{"formula": "Re₂C", "sg": "No. 194", "xc": "r2SCAN", "unit cell volume (Z = 2) [Å³]": 69.06, "volume per atom [Å³]": 11.51}
{"formula": "Ag₂CuAl", "sg": "No. 47", "xc": "PBEsol", "unit cell volume [Å³]": 59.55, "number of atoms in the cell": 4, "volume per atom [Å³]": 14.89}
{"formula": "Pt₄In₃Al", "sg": "No. 139", "xc": "optPBE-vdW", "unit cell volume [Å³]": 283.3, "number of formula units Z": 2, "volume per atom [Å³]": 17.71}
{"formula": "HfV₂O₆", "sg": "No. 21", "xc": "PBE", "unit cell volume [Å³]": 372.8, "number of atoms in the cell": 18, "volume per atom [Å³]": 20.71}
{"formula": "Ag₂HfO₃", "sg": "No. 12", "xc": "r2SCAN", "unit cell volume [Å³]": 360.0, "number of formula units Z": 4, "volume per atom [Å³]": 15.00}
{"formula": "LaBi2IO8", "sg": "Cmmm", "xc": "r2SCAN", "unit cell volume (24 atoms) [Å³]": 380.9}
{"formula": "MgHg2ZnS4", "sg": "P3m1", "xc": "r2SCAN", "unit cell volume [Å³]": 188.1, "number of formula units Z": 1}
{"formula": "FePb₂TaO₆", "sg": "No. 51", "xc": "PBEsol", "remark": "not the ground state", "unit cell volume [Å³]": 252.6, "number of formula units Z": 2, "volume per atom [Å³]": 12.63}
{"formula": "Hg2InNbF6", "sg": "P3", "xc": "r²SCAN+rVV10", "unit cell volume [Å³]": 179.3, "number of atoms in the cell": 10}
{"formula": "La3IrIn", "sg": "Cmmm", "xc": "r2SCAN", "unit cell volume [Å³]": 614.6, "number of atoms in the cell": 20}
{"formula": "ZrB", "sg": "Cmcm", "xc": "MACE-MPA-0 (machine-learned potential)", "unit cell volume [Å³]": 108.2, "number of atoms in the cell": 8}
{"formula": "LaCrO₄Cl", "sg": "No. 12", "xc": "r2SCAN", "unit cell volume [Å³]": 508.5, "number of atoms in the cell": 28, "volume per atom [Å³]": 18.16}
{"formula": "Au2InGaS4", "sg": "P2/m", "xc": "r2SCAN", "unit cell volume (8 atoms) [Å³]": 176.6, "volume per atom [Å³]": 22.08}
{"formula": "ScAs3Se6", "sg": "R3m", "xc": "r²SCAN+D3(BJ)", "unit cell volume (hexagonal axes, Z = 3) [Å³]": 693.7}
{"formula": "Y4SnSbS2", "sg": "P2/m", "xc": "HSE03", "unit cell volume [Å³]": 203.1, "number of atoms in the cell": 8}
{"formula": "RbZn2AlS4", "sg": "I-42m", "xc": "PBEsol", "unit cell volume (Z = 2) [Å³]": 354.8}